With PET-OMat-S (machine-learned potential), we obtain for Sn2Cd3Se2Te3 in R3m a conventional cell volume (hexagonal axes, Z = 3) of 848.8 Å³.
Calculations on Co4Ni3Pt3Cu2 in I4/mmm with r²SCAN+rVV10 yield a conventional cell volume (24 atoms) of 287.1 Å³ and a volume per atom of 11.96 Å³.
Calculations on Ge3As2P in C2/m, #12 with r²SCAN yield a conventional cell volume of 579.6 Å³ and a number of atoms in the cell of 24.
With GGA-PBEsol, we obtain for Fe2MnB4 in Immm, #71 a conventional cell volume (14 atoms) of 105.9 Å³.
With MACE-MPA-0 (machine-learned potential), we obtain for CdPrTlSe3 in Cmcm, #63 a conventional cell volume (Z = 4) of 749.4 Å³.
Calculations on SrSnBr4 in C2/m with HSE yield a conventional cell volume (12 atoms) of 490.2 Å³ and a volume per atom of 40.85 Å³.
Calculations on PtLi4 in I4/m, #87 with r²SCAN yield a conventional cell volume of 145.8 Å³ and a number of formula units Z of 2.
Calculations on Y2Cs2S3 in R-3m, #166 with r²SCAN+rVV10 yield a conventional cell volume (hexagonal axes, 21 atoms) of 679.6 Å³.
Calculations on strontium pyroniobate (Sr2Nb2O7) in Fd-3m, #227 with GGA-PBEsol yield a conventional cell volume of 1194 Å³, a number of atoms in the cell of 88 and a volume per atom of 13.57 Å³.
Calculations on Hf2Ge2SeS in P4mm, #99 with r²SCAN+SOC yield a conventional cell volume of 108.6 Å³ and a number of formula units Z of 1.
Calculations on GePH in P3m1 with r²SCAN+rVV10 yield a conventional cell volume of 55.68 Å³ and a number of atoms in the cell of 3.
With GGA-PBEsol, we obtain for Al2Ga2N3P in Cmm2, #35 a conventional cell volume (Z = 2) of 207.3 Å³ and a volume per atom of 12.96 Å³.
Calculations on SnZrHfGeO8 in I-4, #82 with MACE-MPA-0 (machine-learned potential) yield a conventional cell volume of 270.6 Å³ and a number of formula units Z of 2.
With MACE-MPA-0 (machine-learned potential), we obtain for Hf2PdSi2 in C2/m a conventional cell volume (20 atoms) of 333.2 Å³.
Calculations on Rh3Ti2Y2 in R-3m, #166 with GGA-PBEsol yield a conventional cell volume (hexagonal axes) of 409.3 Å³ and a number of formula units Z of 3.
With r²SCAN+rVV10, we obtain for BaHfTe3 in Pnma a conventional cell volume of 665.0 Å³, a number of atoms in the cell of 20 and a volume per atom of 33.25 Å³.
Calculations on Nd2CuO4-type PdLa2O4 with GGA-PBEsol yield a conventional cell volume of 203.3 Å³ and a number of formula units Z of 2.
With r²SCAN, we obtain for Pt3YAs in I4mm, #107 a conventional cell volume of 182.7 Å³ and a number of formula units Z of 2.
With r²SCAN+rVV10, we obtain for Li3TlCl2 in P-3m1 a conventional cell volume of 113.0 Å³, a number of formula units Z of 1 and a volume per atom of 18.83 Å³.
With r²SCAN+rVV10, we obtain for PrLa6Te8 in Fm-3m, #225 a conventional cell volume of 2137 Å³ and a number of formula units Z of 4.
With r²SCAN, we obtain for Mn3CN in C2/m, #12 a conventional cell volume (Z = 4) of 205.4 Å³ and a volume per atom of 10.27 Å³.
With r²SCAN+rVV10, we obtain for BaLiBr3 in Cmcm, #63 a conventional cell volume of 567.8 Å³ and a number of formula units Z of 4.
With GGA-PBE, we obtain for InN in P-6m2 a conventional cell volume of 26.96 Å³ and a number of atoms in the cell of 2.
With r²SCAN, we obtain for GaScZn3O6 in R3m, #160 a conventional cell volume (hexagonal axes) of 378.8 Å³ and a number of atoms in the cell of 33.
With r²SCAN+rVV10, we obtain for PbF3 in Cmme, #67 a conventional cell volume of 455.7 Å³ and a number of formula units Z of 8.
Calculations on SnPdTh in F-43m, #216 with r²SCAN yield a conventional cell volume (12 atoms) of 311.9 Å³.
Calculations on Ga5In2Sb4As3 in Cm, #8 with r²SCAN yield a conventional cell volume (Z = 2) of 777.8 Å³.
Calculations on AuCoSr4 in P4/mmm, #123 with GGA-PBEsol yield a conventional cell volume (6 atoms) of 197.0 Å³.
Calculations on Zn3Zr2Ti in P4/mmm, #123 with GGA-PBEsol yield a conventional cell volume of 101.1 Å³ and a number of atoms in the cell of 6.
With GGA-PBEsol, we obtain for Ag2SrS2 in I4/mmm, #139 a conventional cell volume (10 atoms) of 204.8 Å³.
Calculations on PtMgTe in F-43m, #216 with r²SCAN yield a conventional cell volume (Z = 4) of 256.6 Å³.
With optB88-vdW, we obtain for PbZnS2 in P4mm, #99 a conventional cell volume of 96.45 Å³ and a number of atoms in the cell of 4.